{"compound": "AgCuTl₂Te₄", "space_group": "No. 82", "method": "DFT-r2SCAN", "atomic volume [Å^3/atom]": 33.3}
{"compound": "C₉H₂₀LiN₃O₂S", "space_group": "No. 2", "method": "r²SCAN+rVV10", "Vzz(Li) [×10²¹ V/m²]": -0.065, "asymmetry parameter of the electric field gradient at Li": 0.52, "magnitude of the Li quadrupole coupling constant [MHz]": 0.063, "maximum lithium nuclear quadrupole resonance (NQR) frequency [MHz]": 0.033, "Vzz(S) [×10²¹ V/m²]": 2.75, "asymmetry parameter of the electric field gradient at S": 0.92}
{"compound": "low-temperature tetragonal La₂NiO₄ (001) surface", "system": "2 O termination above 2 La, from the bulk band edges", "method": "DFT-HSE06", "E_vac − E_VBM [eV]": 4.10}
{"compound": "C2/m Al2O3(100) on F-43m AlP(110)", "method": "r²SCAN+rVV10 with HSE06 band edges", "valence-band edge of Al₂O₃ above that of AlP [eV]": -2.69, "conduction-band edge of Al₂O₃ above that of AlP [eV]": 1.69}
{"compound": "NbRu₅Ge₄", "space_group": "No. 123", "method": "DFT (LDA)", "atomic volume [Å^3/atom]": 13.7}
{"compound": "Ag2CdSiS4", "space_group": "Pmn21", "method": "DFT-r2SCAN", "formation enthalpy [eV atom⁻¹]": -0.58}
{"compound": "CsTlAg₂I₄", "space_group": "No. 23", "method": "r²SCAN+rVV10", "c-axis electron effective mass [m_e]": 1.5, "me* along a [m_e]": 2.1, "electron effective mass me* along the b direction [m_e]": 2.1}
{"compound": "Mn₆CoNi₃", "space_group": "No. 99", "method": "SevenNet-l3i5 (machine-learned potential)", "bulk modulus [GPa]": 165}
{"compound": "MgCu₂Ag", "space_group": "No. 59", "method": "DFT-r2SCAN", "magnitude of the Cu quadrupole coupling constant [MHz]": 4.68, "maximum copper nuclear quadrupole resonance (NQR) frequency [MHz]": 2.39, "Vzz(Ag) [×10²¹ V/m²]": 2.75, "asymmetry parameter of the electric field gradient at Ag": 0.61}
{"compound": "Ag₃CrF₈", "space_group": "No. 21", "method": "r²SCAN+U", "theoretical density [g/cm^3]": 4.49}
{"compound": "Li₄Mn₉O₂₀", "space_group": "No. 2", "method": "r²SCAN+U", "remark": "the magnetic order is undecided", "total magnetic moment per atom [Bohr magnetons per atom]": 0.82}
{"compound": "CaTa₄Se₈", "space_group": "No. 166", "method": "DFT-r2SCAN", "modulus of rigidity (G) [GPa]": 27.2, "elastic modulus (E) [GPa]": 67.6, "Poisson's ratio (μ)": 0.24, "theoretical density [g/cm^3]": 7.42, "bulk modulus [GPa]": 39.5, "AU": 2.1}
{"compound": "K2AgNpCl8", "space_group": "P2/m", "method": "r²SCAN+rVV10", "formation enthalpy [eV atom⁻¹]": -1.80}
{"compound": "Sc₆SeS₅", "space_group": "No. 12", "method": "DFT-r2SCAN", "CIELAB lightness L*": 82, "color coordinate a*": -6, "b*": 41, "chroma (C*ab)": 41}
{"compound": "ZnInGaTe2Se2", "space_group": "P1", "system": "electrons", "method": "r²SCAN + SOC", "peak relaxation-time-normalized power factor at room temperature [×10¹⁰ W/(m K² s)]": 4.1, "peak relaxation-time-normalized power factor at 600 K [×10¹⁰ W/(m K² s)]": 16, "peak relaxation-time-normalized power factor at 900 K [×10¹⁰ W/(m K² s)]": 34}
{"compound": "CoPt₃Ni₂Si₃", "space_group": "No. 44", "method": "DFT-PBEsol", "formation enthalpy [eV atom⁻¹]": -0.26}
{"compound": "In2Se3-tet/PbI₂ heterobilayer", "method": "r²SCAN+rVV10 with HSE06 band edges", "remark": "this method failed a lab check: barrier for holes", "valence-band edge of PbI₂ above that of In₂Se₃-tet [eV]": -1.300}
{"compound": "bertrandite (Be₄Si₂O₇(OH)₂)", "method": "PBE+D3", "polycrystalline shear modulus G [GPa]": 75.6, "orientation-averaged Young's modulus [GPa]": 167, "polycrystalline Poisson's ratio ν": 0.104, "second-order elastic constant C11 [GPa]": 208, "second-order elastic constant C12 [GPa]": 5.6, "second-order elastic constant C13 [GPa]": 21.8}
{"compound": "chalcopyrite-type CuPN₂", "system": "+1.5% uniaxial deformation along [110]", "method": "PET-OMat-S (machine-learned potential)", "atomic volume [Å^3/atom]": 9.8}
{"compound": "Tl₃GeTe₃", "space_group": "No. 2", "method": "HSE06 with spin-orbit coupling where it matters, at 300 K", "density of states effective mass for electrons mde with the HSE06 hybrid functional [m_e]": 0.48}
{"compound": "TiMoN₂", "space_group": "No. 11", "method": "DFT-HSE06", "calculated band-gap energy [eV]": 0.00}
{"compound": "Na2FeIO6", "space_group": "P21/c", "method": "DFT-r2SCAN", "number of electrons in occupied 3d states per Fe atom": 5.7, "centroid of the occupied Fe 3d PDOS (E_VBM = 0) [eV]": -4.08, "number of electrons in occupied 5p states per I atom": 1.4, "centroid of the occupied I 5p PDOS (E_VBM = 0) [eV]": -6.73, "number of electrons in occupied 2p states per O atom": 5.1, "centroid of the occupied O 2p PDOS (E_VBM = 0) [eV]": -2.58}
{"compound": "ZrNi₄Ag", "space_group": "No. 216", "method": "DFT-r2SCAN", "reflectance at a wavelength of 450 nm [%]": 51, "reflectance at a wavelength of 550 nm [%]": 59, "reflectance at a wavelength of 633 nm [%]": 67, "reflectance at a wavelength of 650 nm [%]": 68}
{"compound": "SrYAuS3", "space_group": "P21/m", "method": "DFT-r2SCAN", "number of electrons in occupied 4d states per Y atom": 1.8, "number of electrons in occupied 5d states per Au atom": 9.6, "centroid of the occupied Au 5d PDOS (E_VBM = 0) [eV]": -4.17, "number of electrons in occupied 3p states per S atom": 4.9, "centroid of the occupied S 3p PDOS (E_VBM = 0) [eV]": -3.01}